formula; space group; case; functional; computed band gap [eV]; observed
monoclinic silver(I) carbonate; -; -; r2SCAN meta-GGA; 0.81; band gap 2.5 eV (monoclinic)
Ra3 S8 V2; #166; -; HSE06 hybrid DFT; 2.25; -
orthorhombic vanadia; #59; -3% (100) biaxial strain; HSE06 hybrid DFT; 3.24; unstrained V2O5 (Pmmn): band gap 2.2 eV
Ca1 In4 Mg1; #71; -; r2SCAN meta-GGA; 0.00; -